{"formula": "tetragonal Li₂Be₃Te₄", "sg": "P-4m2, tetragonal", "xc": "r2SCAN+rVV10", "V/N [A^3/atom]": 22.1}
{"formula": "rhombohedral Sr₂PI", "sg": "R-3m, rhombohedral", "xc": "GGA-PBEsol", "softest optical mode frequency at q = 0 (negative if unstable) [cm⁻¹]": 62.14, "average lattice thermal conductivity at room temperature [W/(m K)]": 1.794, "lattice thermal conductivity perpendicular to the c axis at room temperature [W/(m K)]": 2.067, "c-axis lattice thermal conductivity at room temperature [W/(m K)]": 1.247, "mean phonon thermal conductivity κph at room temperature, excluding phonon-isotope scattering [W/(m K)]": 1.796}
{"formula": "tetragonal ZrTiRh", "sg": "I4mm, tetragonal", "xc": "r2SCAN+rVV10", "ΔEf [eV/atom]": -0.58}
{"formula": "orthorhombic gallium vanadate", "sg": "Cmcm, orthorhombic", "xc": "r²SCAN", "net magnetization [μ_B/atom]": 0.00}